Simulation summary

1. Cd3 Mg1 Se2 Te2 (space group Cmm2): PBEsol (remark: doubtful) total (electronic + ionic) dielectric constant 10.6
2. P4 Si1 Sn1 Zn2 (110) surface (space group I4̄), P termination above ZnSi, from the bulk band edges: HSE06 surface ionization potential 5.91 eV
3. eta-AuSn₄ (space group Ccce): rSCAN (remark: doubtful: the k-mesh, or the interpolation on it, may be too coarse) electronic density of states near the Fermi level (within about 0.2 eV) 0.398 states/eV per atom
4. Co2 Ga1 Hf1 (space group P4/mmm), (001)-plane biaxial strain: -3%: r²SCAN unit-cell parameter a 3.909 Å, c 3.406 Å, density ρ 11.68 g/cm3, mean nearest-neighbor separation 2.592 Å, d_min(Ga–first shell) 2.592 Å, largest Ga–ligand distance in the first coordination shell 2.764 Å